Simulation summary

Mg2GeO4 (Fd-3m)
functional: DFT (PBEsol)
unit-cell volume: 563.7 Å³
number of formula units Z: 8

ZrTaTe4 (P-3m1)
functional: rev-vdW-DF2
conventional cell volume (6 atoms): 168.4 Å³

NiFe$_3$Zr$_2$ (R-3m, no. 166)
functional: DFT (PBEsol)
remark: not the ground state
cell volume (hexagonal axes): 242.4 Å³
number of formula units Z: 3

Mg$_4$Ba$_4$AsP$_3$O$_2$ (Amm2, no. 38)
functional: DFT (PBEsol)
unit cell volume (Z = 2): 618.9 Å³

TaMo10 (C2/m)
functional: PET-OMat-S (machine-learned potential)
unit-cell volume (Z = 2): 351.6 Å³
volume per atom: 15.98 Å³

Al$_5$Co$_4$Hf (P4/mmm, no. 123)
functional: MACE-MPA-0 (machine-learned potential)
conventional cell volume (10 atoms): 128.2 Å³

GaTiO3 (P21/c)
functional: r2SCAN+U
unit cell volume: 246.2 Å³
number of formula units Z: 4
volume per atom: 12.31 Å³

Li$_3$PS$_2$Se$_2$ (P2$_1$, no. 4)
functional: DFT (PBE)
cell volume V (16 atoms): 349.4 Å³
volume per atom: 21.84 Å³

Pb5S4Se (R-3m)
functional: N12
unit cell volume (hexagonal axes, 30 atoms): 798.7 Å³

Au$_4$Zr$_3$ (R-3, no. 148)
functional: SevenNet-0 (machine-learned potential)
volume of the conventional unit cell (hexagonal axes): 841.9 Å³
number of formula units Z: 6

In2CuAgTe4 (I-42m, tetragonal)
functional: DFT (r2SCAN)
unit cell volume (Z = 2): 513.3 Å³

AuCa$_2$ (Pnma, no. 62)
functional: DFT (r2SCAN)
cell volume (Z = 4): 343.6 Å³

B1 tantalum(IV) carbide
functional: SevenNet-l3i5 (machine-learned potential)
volume of the unit cell (8 atoms): 90.00 Å³
volume per atom: 11.25 Å³

CrTi$_2$CN$_2$ (P-3m1, no. 164)
functional: PET-OMat-S (machine-learned potential)
cell volume V (Z = 1): 57.02 Å³

KCuZrS3 (P21/m)
functional: hybrid DFT (HSE06)
volume of the conventional unit cell: 272.4 Å³
number of formula units Z: 2

LiMnRe3O12 (R3)
functional: r2SCAN+U
volume of the unit cell (hexagonal axes, Z = 3): 999.6 Å³

GaIrNb (P-62m, no. 189)
functional: PET-OMat-S (machine-learned potential)
unit cell volume (Z = 3): 142.4 Å³

Al$_4$Zn$_3$MgSr$_2$ (P-4m2, no. 115)
functional: DFT (r2SCAN)
volume of the conventional unit cell: 216.3 Å³
number of formula units Z: 1

ZnCdSe$_2$ (P3m1, no. 156)
functional: DFT (PBE)
conventional cell volume: 106.0 Å³
number of atoms in the cell: 4

Zn$_2$HgS$_2$Se (Imm2, no. 44)
functional: Stillinger-Weber (force field)
volume of the unit cell: 269.3 Å³
number of formula units Z: 2

Mg3ZnO4 (Cm)
functional: DFT (r2SCAN)
cell volume: 188.8 Å³
number of formula units Z: 2
volume per atom: 11.80 Å³

SnSi$_3$O$_8$ (Pmmm, no. 47)
functional: MACE-MPA-0 (machine-learned potential)
cell volume: 110.7 Å³
number of formula units Z: 1

ZnMn4O8 (Cm)
functional: r2SCAN+U
unit cell volume: 270.7 Å³
number of atoms in the cell: 26

Zr (Fm-3m)
functional: WC
conventional cell volume (4 atoms): 89.16 Å³

tetragonal lithium indate
functional: PET-MAD-S 1.6 (machine-learned potential)
conventional cell volume (Z = 4): 174.4 Å³
volume per atom: 10.90 Å³

HgNa$_2$GeS$_4$ (I-42m, no. 121)
functional: hybrid DFT (HSE06)
unit cell volume (16 atoms): 404.4 Å³
volume per atom: 25.27 Å³

Ge3O4F4 (Pm)
functional: r2SCAN+rVV10
unit cell volume (Z = 3): 388.1 Å³
volume per atom: 11.76 Å³

Sc$_2$TeSe (P4/mmm, no. 123)
functional: rSCAN
conventional cell volume: 92.38 Å³
number of atoms in the cell: 4
volume per atom: 23.10 Å³

B2 ZnAu
functional: AM05
conventional cell volume: 30.41 Å³
number of atoms in the cell: 2

Hg$_4$Ca$_3$SrBa$_2$ (Pm, no. 6)
functional: DFT (PBE)
remark: doubtful: it relaxed to a cell whose proportions differ from the given one's by over 8%
conventional cell volume: 332.9 Å³
number of atoms in the cell: 10

germanium(II) telluride (R-3m, no. 166)
functional: r2SCAN+rVV10
unit cell volume (hexagonal axes, Z = 6): 415.3 Å³

S12A7 (P1, no. 1)
functional: hybrid DFT (HSE06)
unit cell volume (Z = 1): 940.5 Å³
volume per atom: 15.94 Å³